| Crystal | Functional | Remark | Total thermal conductivity at 300 K [W/(m K)] | Electronic thermal conductivity at 300 K [W/(m K)] | Vibrational thermal conductivity at 300 K [W/(m K)] |
|---|---|---|---|---|---|
| glassy Zr₅₀Ta₁₀N₄₀ | r2SCAN | a learned potential made the glass; some cells are partly ordered; this method failed its lab check | 3.10 | 2.54 | 0.56 |